Computed values

At the r2SCAN with spin–orbit coupling level, electrons in the conduction band of Na₂Mg(SeO₄)₂·2H₂O (space group P1̄) shows a Seebeck coefficient at 600 K (doping 1e+18 per cm³) of -507 μV/K, a Seebeck coefficient at 600 K (doping 1e+19 per cm³) of -311 μV/K and a Seebeck coefficient at 600 K (doping 1e+20 per cm³) of -134 μV/K.
At the r2SCAN with spin–orbit coupling level, electrons in the conduction band of SiO₂ (space group R3̄) shows a Seebeck coefficient at 600 K (doping 1e+18 per cm³) of -521 μV/K, a Seebeck coefficient at 600 K (doping 1e+19 per cm³) of -325 μV/K and a Seebeck coefficient at 600 K (doping 1e+20 per cm³) of -144 μV/K.
At the r2SCAN with spin–orbit coupling level, electrons in the conduction band of SrZnHf₂N₄ (space group Cmcm) (remark: The undoped crystal's own electrons and holes change the coefficient by 10 μV/K or more up to 10¹⁸ per cm³ at 900 K, and the second set's often at heavier doping and lower temperature too. Those values hang on the gap, and on giving electrons and holes the same relaxation time. r2SCAN usually makes a gap too narrow. HSE06 gives these bands a gap of 1.57 eV) shows a Seebeck coefficient at 600 K (doping 1e+18 per cm³) of -537 μV/K, a Seebeck coefficient at 600 K (doping 1e+19 per cm³) of -340 μV/K, a Seebeck coefficient at 600 K (doping 1e+20 per cm³) of -158 μV/K and a Seebeck coefficient at 600 K (doping 1e+21 per cm³) of -48 μV/K.
According to HSE06 with spin–orbit coupling, electrons in the conduction band of Ag₂HgGeO₄ (space group Fmm2) has a Seebeck coefficient at 600 K (doping 1e+18 per cm³) of -414 μV/K, a Seebeck coefficient at 600 K (doping 1e+19 per cm³) of -224 μV/K and a Seebeck coefficient at 600 K (doping 1e+20 per cm³) of -79 μV/K.
According to HSE06 with spin–orbit coupling, hole carriers in NaIO₂F₂ (space group Cmcm) has a Seebeck coefficient at 600 K (doping 1e+18 per cm³) of 839 μV/K, a Seebeck coefficient at 600 K (doping 1e+19 per cm³) of 641 μV/K, a Seebeck coefficient at 600 K (doping 1e+20 per cm³) of 442 μV/K and a Seebeck coefficient at 600 K (doping 1e+21 per cm³) of 242 μV/K.
At the HSE06 with spin–orbit coupling level, electrons in the conduction band of Ba₂OsH₆ (space group Fm3̄m) shows a Seebeck coefficient at 600 K (doping 1e+18 per cm³) of -762 μV/K, a Seebeck coefficient at 600 K (doping 1e+19 per cm³) of -564 μV/K, a Seebeck coefficient at 600 K (doping 1e+20 per cm³) of -365 μV/K and a Seebeck coefficient at 600 K (doping 1e+21 per cm³) of -163 μV/K.
At the HSE06 with spin–orbit coupling level, hole carriers in δ-Y₂S₃ shows a Seebeck coefficient at 600 K (doping 1e+18 per cm³) of 579 μV/K, a Seebeck coefficient at 600 K (doping 1e+19 per cm³) of 382 μV/K, a Seebeck coefficient at 600 K (doping 1e+20 per cm³) of 194 μV/K and a Seebeck coefficient at 600 K (doping 1e+21 per cm³) of 68 μV/K.
According to HSE06 with spin–orbit coupling, electrons in the conduction band of SrIr₂P₂ (space group P3₂21) has a Seebeck coefficient at 600 K (doping 1e+18 per cm³) of -193 μV/K, a Seebeck coefficient at 600 K (doping 1e+19 per cm³) of -444 μV/K, a Seebeck coefficient at 600 K (doping 1e+20 per cm³) of -291 μV/K and a Seebeck coefficient at 600 K (doping 1e+21 per cm³) of -121 μV/K.